Computed values

When Al2InP3 [P3m1, No. 156] is calculated with DFT-PBEsol, the unit cell volume is 132.0 Å³, the number of atoms in the cell is 6 and the volume per atom is 22.01 Å³.